DFT results

## BiGaF8 (C2/m)
r2SCAN+rVV10 results
conventional cell volume: 600.4 Å³
number of atoms in the cell: 40
volume per atom: 15.01 Å³

## Y2ScCBi (P4/mmm)
DFT (r2SCAN) results
conventional cell volume: 111.2 Å³
number of formula units Z: 1

## KNa2P (Pmmn)
hybrid DFT (HSE06) results
conventional cell volume (8 atoms): 224.7 Å³

## CaPd3P2 (C2/m)
DFT (r2SCAN) results
conventional cell volume: 398.6 Å³
number of atoms in the cell: 24